DFT results

Compound, Space group, Method, Result
monoclinic MgZn₂TeO₆, C2/c, r2SCAN, shear modulus 35.6 GPa; Young's modulus 95.3 GPa; Poisson ratio 0.34; density 5.02 g/cm³; hydrostatic bulk modulus 79.8 GPa; universal anisotropy index 2.2
hexagonal ZnZr₄N₂S, P6̄m2, r2SCAN, shear modulus 91.2 GPa; Young's modulus 229 GPa; Poisson ratio 0.26; density 6.54 g/cm³; hydrostatic bulk modulus 156 GPa; universal anisotropy index 0.11
orthorhombic Sr₂AlSn₂, Ibam, r2SCAN, shear modulus 16.0 GPa; Young's modulus 41.7 GPa; Poisson ratio 0.30; density 4.38 g/cm³; hydrostatic bulk modulus 35.2 GPa; universal anisotropy index 0.40
AgNiAuF6, P-31c, r2SCAN+U, shear modulus 13.8 GPa; Young's modulus 38.1 GPa; Poisson ratio 0.38; density 6.19 g/cm³; hydrostatic bulk modulus 45.5 GPa; universal anisotropy index 1.4
tetragonal PrCu₂Si₂, I4/mmm, r2SCAN+rVV10, shear modulus 81 GPa; Young's modulus 199 GPa
Ti2ZnGa, P4/mmm, r2SCAN, shear modulus 72 GPa
hexagonal Pu₂ZnGa₃, P6₃/mmc, r2SCAN, shear modulus 43 GPa; Young's modulus 108 GPa
monoclinic FeAsP, P2₁/c, r2SCAN, shear modulus 145 GPa; Young's modulus 338 GPa; Poisson ratio 0.16; density 6.51 g/cm³; hydrostatic bulk modulus 165 GPa; universal anisotropy index 0.44